Simulation summary

[r²SCAN] Y2MgGe2 (P4/mbm): energy above hull = 0.0 meV/atom, cohesive energy = 4.42 eV/atom, states at Fermi level = 0.25 per eV per atom, unenhanced Sommerfeld coefficient = 2.95 mJ/(mol K²), density = 5.16 g/cm³
[r²SCAN] CsTi5Se8 (No. 12): energy above hull = 0.0 meV/atom, cohesive energy = 4.59 eV/atom, states at Fermi level = 0.40 per eV per atom, unenhanced Sommerfeld coefficient = 13.0 mJ/(mol K²), density = 5.26 g/cm³
[r²SCAN] ScMn2Pd9 (No. 123): energy above hull = 5 meV/atom, cohesive energy = 4.48 eV/atom, states at Fermi level = 0.71 per eV per atom, unenhanced Sommerfeld coefficient = 20.0 mJ/(mol K²), density = 10.17 g/cm³
[r²SCAN] Co2Ni5Pd (Pbam): energy above hull = 57 meV/atom, cohesive energy = 4.56 eV/atom, states at Fermi level = 1.27 per eV per atom, unenhanced Sommerfeld coefficient = 24.00 mJ/(mol K²), density = 9.52 g/cm³
[r²SCAN] Y2AuZn3Ga4 (No. 115): energy above hull = 27 meV/atom, cohesive energy = 3.28 eV/atom, states at Fermi level = 0.30 per eV per atom, unenhanced Sommerfeld coefficient = 7.0 mJ/(mol K²), density = 7.72 g/cm³, formation energy with spin-orbit coupling = -0.545 eV/atom
[r²SCAN] CaPd12B4 (No. 204): energy above hull = 68 meV/atom, cohesive energy = 4.79 eV/atom, states at Fermi level = 0.31 per eV per atom, unenhanced Sommerfeld coefficient = 12.4 mJ/(mol K²), density = 9.39 g/cm³
[r²SCAN] La2Pd2AsP (No. 187): energy above hull = 7 meV/atom, cohesive energy = 5.13 eV/atom, states at Fermi level = 0.14 per eV per atom, unenhanced Sommerfeld coefficient = 2.04 mJ/(mol K²), density = 7.57 g/cm³
[r²SCAN] NbVNi2 (No. 123): energy above hull = 105 meV/atom, cohesive energy = 5.22 eV/atom, states at Fermi level = 0.83 per eV per atom, unenhanced Sommerfeld coefficient = 7.84 mJ/(mol K²), density = 8.40 g/cm³